Calculated properties

According to PBEsol, In5N2PSbAs (Cm) has a unit cell volume (Z = 2) of 451.0 Å³. According to SevenNet-l3i5 (machine-learned potential), Cd4GeTe5 (R-3m) has a unit cell volume (hexagonal axes) of 855.0 Å³, a number of formula units Z of 3 and a volume per atom of 28.50 Å³. According to PET-OMAD-S (machine-learned potential), GaAl2As2Sb (Cm) has a unit cell volume of 297.0 Å³ and a number of atoms in the cell of 12. At the PBEsol level, Mg4SnS5 (Immm) shows a unit cell volume (20 atoms) of 377.5 Å³. According to r²SCAN, Ga4AlN5 (R3m) has a unit cell volume (hexagonal axes) of 335.5 Å³ and a number of formula units Z of 3. According to PBEsol, Ti2ZnAl3 (R-3m) has a unit cell volume (hexagonal axes, Z = 3) of 275.1 Å³. At the PBEsol level, Mn3Cu2IrSi6 (C2/m) shows a unit cell volume of 275.4 Å³, a number of formula units Z of 2 and a volume per atom of 11.48 Å³. According to PET-MAD-S 1.6 (machine-learned potential), Y2AlSnGe2 (C2/m) has a unit cell volume (12 atoms) of 263.1 Å³. According to PET-OMat-S (machine-learned potential), La9Fe2Sn3 (P-3m1) has a unit cell volume of 427.1 Å³, a number of formula units Z of 1 and a volume per atom of 30.50 Å³. According to r2SCAN+rVV10, Ag2ZnBr3Cl (Pmn2_1) has a unit cell volume (14 atoms) of 377.7 Å³. At the r²SCAN level, SiC (P4_2/mnm) shows a unit cell volume (8 atoms) of 85.98 Å³. According to PBEsol, TaNbCo2 (P2_1/m) has a unit cell volume (8 atoms) of 111.2 Å³. At the LDA level, LiZnAuSn (F-43m) shows a unit cell volume (16 atoms) of 265.4 Å³. According to SevenNet-l3i5 (machine-learned potential), Sr8RuIrO12 (R-3) has a unit cell volume (hexagonal axes, 66 atoms) of 1005 Å³. At the r²SCAN level, Ti2GaAl5 (Pbam) shows a unit cell volume of 246.2 Å³ and a number of formula units Z of 2. At the HSE06 level, double perovskite MgLa2GeO6 shows a unit cell volume (hexagonal axes, 30 atoms) of 350.2 Å³. At the PBEsol level, In4N3As (P3m1) shows a unit cell volume of 144.5 Å³ and a number of formula units Z of 1. According to PET-OMat-S (machine-learned potential), Nb3ZnIn2 (P4/mmm) has a unit cell volume (Z = 1) of 111.8 Å³ and a volume per atom of 18.64 Å³. According to r2SCAN+D3(BJ), SbVS4 (C2/m) has a unit cell volume of 251.3 Å³, a number of atoms in the cell of 12 and a volume per atom of 20.94 Å³. According to PBEsol, Pa4TiMo (P6/mmm) has a unit cell volume (Z = 1) of 121.4 Å³. At the r²SCAN level, HfZrNi2Ge2 (Pmn2_1) shows a unit cell volume (12 atoms) of 183.7 Å³. At the r²SCAN level, Ni2AuSn (I4/mmm) shows a unit cell volume (Z = 4) of 231.1 Å³. At the MACE-MPA-0 (machine-learned potential) level, La2NiPtBi2 (P-4m2) shows a unit cell volume of 160.0 Å³, a number of atoms in the cell of 6 and a volume per atom of 26.66 Å³. According to PET-OMat-S (machine-learned potential), Sc3GaN4 (P-6m2) has a unit cell volume (8 atoms) of 104.8 Å³ and a volume per atom of 13.10 Å³.